Computed values

formula  symmetry  functional  remark  result
Ho3CoGa3  Pnma  GGA-PBE  -  volume of the conventional unit cell (Z = 4) 581.3 Å³; volume per atom 20.76 Å³
In4AlP3Sb2  Imm2  HSE  -  volume of the conventional unit cell 560.0 Å³; number of formula units Z 2; volume per atom 28.00 Å³
RuFe3Zn4  P4/mmm  HSE  doubtful: the cell isn't fully relaxed  volume of the conventional unit cell (8 atoms) 109.8 Å³; volume per atom 13.72 Å³
CsGeI2Br  Pc  r2SCAN+rVV10  -  volume of the conventional unit cell 396.5 Å³; number of atoms in the cell 10
NaAu3S2  C2/m  PET-MAD-S 1.6 (machine-learned potential)  -  volume of the conventional unit cell 562.6 Å³; number of formula units Z 4; volume per atom 23.44 Å³
MgIn2As2  P6_3/mmc  HSE  -  volume of the conventional unit cell (Z = 2) 248.3 Å³
InAlO3  Pnma  r²SCAN  -  volume of the conventional unit cell 195.8 Å³; number of formula units Z 4
B5N3Sb2  R3m  PET-MAD-S 1.6 (machine-learned potential)  -  volume of the conventional unit cell (hexagonal axes, Z = 3) 326.7 Å³
CrNbS4  Cmmm  GGA-PBEsol  -  volume of the conventional unit cell (12 atoms) 219.5 Å³
Cu2ZnZrSe4  C2  r²SCAN  -  volume of the conventional unit cell 370.0 Å³; number of formula units Z 2
RhPtCuAl3  Pmm2  BEEF-vdW  -  volume of the conventional unit cell 102.0 Å³; number of atoms in the cell 6
NpIr3B2  P6/mmm  r²SCAN  -  volume of the conventional unit cell (6 atoms) 81.12 Å³
W5Ir2B14  Pmmn  r²SCAN  -  volume of the conventional unit cell 395.6 Å³; number of formula units Z 2
K3LaSb2O6  P-3m1  r²SCAN  -  volume of the conventional unit cell (Z = 1) 240.0 Å³; volume per atom 20.00 Å³
FeCo7  P-6m2  r²SCAN  -  volume of the conventional unit cell (8 atoms) 86.50 Å³
CuSbS2  Pnma  HSE  -  volume of the conventional unit cell 374.6 Å³; number of atoms in the cell 16
PdNiSn4  R-3m  r2SCAN+rVV10  -  volume of the conventional unit cell (hexagonal axes) 379.9 Å³; number of atoms in the cell 18; volume per atom 21.11 Å³
PTeCl  P6_3mc  r2SCAN+D4  -  volume of the conventional unit cell 149.9 Å³; number of formula units Z 2
KLaHf2O6  Pmm2  r²SCAN  -  volume of the conventional unit cell (10 atoms) 137.4 Å³
Na3BiMg2O6  C2/m  r2SCAN+rVV10  -  volume of the conventional unit cell (24 atoms) 272.9 Å³; volume per atom 11.37 Å³
alpha-arsenic telluride  C2/m  AM05  -  volume of the conventional unit cell 567.6 Å³; number of atoms in the cell 20; volume per atom 28.38 Å³
InB3SbAs3  P1  PET-OMat-S (machine-learned potential)  -  volume of the conventional unit cell 295.5 Å³; number of atoms in the cell 16
W3V  Cmmm  HISS  -  volume of the conventional unit cell 120.5 Å³; number of formula units Z 2
Na2LiMoF6  Fm-3m  GGA-PBEsol  -  volume of the conventional unit cell 505.8 Å³; number of formula units Z 4; volume per atom 12.65 Å³
Lu2NbVO8  I-4m2  GGA-PBEsol  -  volume of the conventional unit cell (Z = 2) 319.4 Å³
ordered InP0.5Sb0.5  P-4m2  SevenNet-l3i5 (machine-learned potential)  -  volume of the conventional unit cell 125.4 Å³; number of atoms in the cell 4
TiRuF8  P2_1/c  r2SCAN+U  -  volume of the conventional unit cell 261.4 Å³; number of atoms in the cell 20; volume per atom 13.07 Å³
SrNiGe2  Cmcm  r²SCAN  -  volume of the conventional unit cell 315.8 Å³; number of formula units Z 4
NiPt  Pm-3m  PW91  -  volume of the conventional unit cell 26.73 Å³; number of formula units Z 1
rocksalt zirconium nitride  -  GGA-PBEsol  -  volume of the conventional unit cell (Z = 4) 94.47 Å³
SnGe2  Pnnm  GGA-PBE  -  volume of the conventional unit cell (6 atoms) 145.6 Å³
AgZnGaTe3  Cm  r2SCAN+rVV10  -  volume of the conventional unit cell (Z = 2) 354.7 Å³